We ran r2SCAN on Mg3Rh2CuIn3 [P-62m, #189] and found that its zz component of the Mg electric-field-gradient tensor in its principal axis system is 1.15 ×10²¹ V/m², its η_Q(Mg) is 0.85, its Mg NQCC (absolute value) is 5.51 MHz, its highest zero-field quadrupole resonance frequency of the Mg nuclei is 1.49 MHz, its zz component of the Rh electric-field-gradient tensor in its principal axis system is 0.95 ×10²¹ V/m² and its η_Q(Rh) is 0.00.
We ran r2SCAN on Y6Mg23 [Fm-3m, #225] and found that its zz component of the Y electric-field-gradient tensor in its principal axis system is 4.13 ×10²¹ V/m² and its η_Q(Y) is 0.00.
We ran r2SCAN on the (110) surface of MnP-type PdSi (5.8 Å slab) and found that its calculated VBM–CBM gap is 0.00 eV. Experiment gives bulk PdSi (B31, Pnma) a band gap of 0 eV (a metal, no gap).
We ran HSE06+D3(BJ) on ZrSn2S3Se3 [P3m1, #156] ((0001) biaxial strain, ε = -1%) and found that its calculated lowest direct band-gap energy E_dir is 1.395 eV, its total energy per atom referenced to zero strain is 2.345 meV per atom and its average in-plane stress (σ_xx + σ_yy)/2 (tensile > 0) is -1.653 GPa.